Simulation summary

formula	space group	functional	result
PbHgS2	P-6m2	rev-vdW-DF2	unit cell volume 260.3 Å³; number of atoms in the cell 8
Zn2Sn2Bi3As	C2	HISS	unit cell volume (16 atoms) 504.6 Å³; volume per atom 31.54 Å³
LiNbO3-type MgSnO3	-	PBEsol	unit cell volume (hexagonal axes, Z = 6) 335.7 Å³
Pb3Ti2O7	Cmc21	HSE06+D3	unit cell volume 637.0 Å³; number of atoms in the cell 48
Rb2CeScSe4	P2/m	r2SCAN+rVV10	unit cell volume 240.6 Å³; number of formula units Z 1
La2Y3Ru2	C2/c	r2SCAN	unit cell volume (28 atoms) 776.2 Å³
CsInBr2	R-3m	r2SCAN	unit cell volume (hexagonal axes, 12 atoms) 508.7 Å³
LaAg2	Imma	r2SCAN+rVV10	unit cell volume (12 atoms) 286.1 Å³